First-principles data

The (010) face of CrVO4-type FePO4 (terminated by half a layer of Fe, with 2 O beneath, from the bulk band edges) was studied in hybrid DFT (HSE06), where its conduction band minimum below the vacuum level equals 6.5 eV.

Within DFT (r2SCAN), orthorhombic ScMnZnS4 (#74) is found to have a ΔHf of -1.3 eV/atom.

Within r²SCAN+rVV10, TlBr2F (C2/m) is found to have an E_hull of 43 meV atom⁻¹, a cohesive energy Ec of 2.58 eV/atom, a volumetric mass density of 5.43 g cm⁻³ and a spin-orbit-corrected formation energy per atom of -1.007 eV/atom.

orthorhombic MnSr5O6 (#29) was studied in DFT (r2SCAN), where its largest atomic magnetic moment equals 3.62 μB, its magnetic polarization J equals 0.00 T and its energy of the lowest non-ferromagnetic order relative to the ferromagnetic state equals -70 meV per magnetic atom.

hexagonal MgRbH3 (#194) (temperature: 300) was studied in DFT (r2SCAN), where its proportion of heat-carrying phonon scattering due to four-phonon interactions in an r2SCAN BTE calculation at 300 K equals 17.0 % and its Λ50 at 300 K (phonon BTE, r2SCAN) equals 17.7 nm.

FeSi-type AlPd ((001) biaxial strain, ε = +1%) was studied in MEAM (force field), where its minimum optical phonon frequency ω_min at the Γ point (imaginary modes negative) equals 87.88 cm-1.

Cu2ZnGeTe4(001) on top of MoO3(100) was studied in r²SCAN+rVV10, where its interfacial work of separation equals 0.31 J m-2, its shortest nearest-neighbor distance across the interface equals 1.90 Å and its interface dipole barrier equals -1.09 eV.

Within r²SCAN with HSE06's shift, a-Ag6Se7Te87 (remark: a learned potential made the glass) is found to have a refractive index (1550 nm) of 5.157.

Within hybrid DFT (HSE06), CsNaTa2O6 (Fm-3m) is found to have a calculated band-gap energy of 3.4 eV.

Within r²SCAN+U, NaFe5O8 (P-3c1) is found to have a volumetric mass density of 4.64 g cm⁻³ and an energy relative to the most stable decomposition products of 32 meV atom⁻¹.

CoMnCrO4 (P4122) was studied in r²SCAN+U, where its E_hull equals 73 meV atom⁻¹ and its volumetric mass density equals 5.30 g cm⁻³.

Within r²SCAN+rVV10 and r²SCAN, tetragonal ordered Mg0.2Hg0.4Cd0.4Se (#119) (remark: signs depend on the cell's orientation) is found to have a piezoelectric modulus e15 of -0.31 C/m² and a piezoelectric modulus e31 of -0.28 C/m².

Within r²SCAN+U shifted to the HSE06 gap, monoclinic FeCaGe2O6 (#14) is found to have a calculated onset energy in excess of the band gap Eg of 1.49 eV, a direct-transition absorption onset at α = 10 × 10⁴ cm⁻¹ of 5.20 eV, a 589 nm absorption coefficient due to k-conserving transitions of 0.00 per μm and an ideal solar conversion efficiency of a 0.5 micron thick PV cell without phonon-assisted absorption of 1.8 %.

Within DFT (r2SCAN), monoclinic ordered Hf0.5Ti0.5O2 (#13) is found to have a phonon cutoff frequency of 861 cm-1, a maximum longitudinal phonon frequency at the Gamma point of 830 cm-1, an average phonon wavenumber of 390 cm-1, a Debye temperature ΘD based on the mean phonon frequency ⟨ω⟩ of 748 K, a maximum phonon gap of 0 cm-1 and a ZPVE of 72.5 meV atom⁻¹.

Within r²SCAN+D3(BJ)-ATM, monoclinic ordered Si0.5Ge2.5Sb4 (#9) is found to have a ΔHf of 0.3 eV/atom.

Within DFT (r2SCAN), orthorhombic Rh5LaSb2 (#71) is found to have an elastic tensor component C11 of 193 GPa, an elastic tensor component C12 of 114 GPa, an elastic tensor component C13 of 116 GPa, an elastic tensor component C22 of 277 GPa, an elastic tensor component C23 of 136 GPa and an elastic tensor component C33 of 228 GPa.

Within r²SCAN+U, NiTi2O5 (C2/c) is found to have a magnitude of the Ti quadrupole coupling constant of 9.99 MHz and a maximum titanium nuclear quadrupole resonance (NQR) frequency of 2.04 MHz.

triclinic C10H14B2Cl4CuN2O4 (#2) was studied in r²SCAN+rVV10, where its magnetic polarization J equals 0.030 T.

The (10-2) face of monoclinic CuNa2F4 (#14) (Na-terminated, with F beneath) was studied in DFT (r2SCAN), where its change in distance of the outermost Na atoms from the slab midplane on relaxation equals -0.12 Å.

The (10-1) face of monoclinic InAg2LaF8 (#10) (terminated by 2 F, with 2 F and LaAg2In beneath, from the bulk band edges) was studied in hybrid DFT (HSE06), where its conduction band minimum below the vacuum level equals 4.5 eV.

hexagonal TaRbBr3 (#194) was studied in DFT (r2SCAN), where its volume per atom equals 30 A^3/atom.

Fd-3m C(111) on P63/m Si3N4(0001) was studied in r²SCAN+rVV10, where its shortest nearest-neighbor distance across the interface equals 1.53 Å.

hexagonal AuDyGe (#186) was studied in r²SCAN+SOC (remark: The undoped crystal's own electrons and holes change the coefficient by 10 μV/K or more up to 10²⁰ per cm³ at 300 K, up to 10²⁰ at 600 K and up to 10²⁰ at 900 K, and the second set's often at heavier doping and lower temperature too. Those values, of which some even have their sign reversed, hang on the overlap, and on giving electrons and holes the same relaxation time. r2SCAN can close a real gap. In the DFT code and without spin-orbit coupling, HSE06 gives these bands no gap), where its a-axis Seebeck coefficient αa (undoped, T = 300 K) equals -31 μV/K, its a-axis Seebeck coefficient αa (undoped, T = 600 K) equals -22 μV/K, its a-axis Seebeck coefficient αa (undoped, T = 900 K) equals -11 μV/K, its c-axis Seebeck coefficient αc (undoped, T = 300 K) equals -45 μV/K, its c-axis Seebeck coefficient αc (undoped, T = 600 K) equals -51 μV/K and its c-axis Seebeck coefficient αc (undoped, T = 900 K) equals -41 μV/K.

CB electrons in cubic MoZnSr2O6 (#225) was studied in HSE06+SOC, where its S at carrier concentration 1e+18 cm⁻³ and T = 900 K equals -809 μV/K, its S at carrier concentration 1e+19 cm⁻³ and T = 900 K equals -611 μV/K, its S at carrier concentration 1e+20 cm⁻³ and T = 900 K equals -413 μV/K and its S at carrier concentration 1e+21 cm⁻³ and T = 900 K equals -218 μV/K.